First-principles data

DFT (PBEsol) predicts that a neutral Cu vacancy (VCu) in Sn2InCu (space group P4/mmm) (32-atom cell) has a DOS within ~0.4 eV of EF of 0.398 states/eV per atom.

r2SCAN meta-GGA gives a Fe-for-Al substitution (FeAl) in L12 AlNi3 (25% Fe) a DOS within ~0.4 eV of EF of 0.571 states/eV per atom, a spin polarisation of the electronic states near the Fermi level of -53.11 %, a cell spin magnetic moment of 7.909 μB and a maximum atom-resolved spin moment of 3.196 μB.

DFT (PBEsol) predicts that a Mn-for-In substitution (MnIn) (site 1 of 2) in InSb (space group Cmcm) (8.33% Mn) has a DOS within ~0.4 eV of EF of 0.395 states/eV per atom, a spin polarisation of the electronic states near the Fermi level of -2.62 %, a cell spin magnetic moment of 4.122 μB and a maximum atom-resolved spin moment of 4.119 μB.

rMS-RPBEl gives SnCd2GeAs4 (space group Ama2) a DOS within ~0.4 eV of EF of 0.196 states/eV per atom.

MVS gives S substituting for B in Pt3B (space group P6322) (1 in 6) a DOS within ~0.4 eV of EF of 0.438 states/eV per atom.

HSE06 hybrid DFT gives V5MoFe2 (space group I4/mmm) a DOS within ~0.4 eV of EF of 0.400 states/eV per atom, a GH of 117.1 GPa, an E_VRH of 302.8 GPa, a second-order elastic constant C11 of 488.8 GPa, a second-order elastic constant C12 of 119.3 GPa and a second-order elastic constant C13 of 123.6 GPa.

DFT-LDA gives a Ga-for-Al substitution (GaAl) (13-fold site) in Al16Ir7Ti6 (space group Fm-3m) (1 in 16) (remark: doubtful) a DOS within ~0.4 eV of EF of 0.530 states/eV per atom.

v2-sregTM predicts that a neutral Sr vacancy (VSr) in Al6PtSr (space group P4/mmm) (32-atom cell) has a DOS within ~0.4 eV of EF of 0.322 states/eV per atom.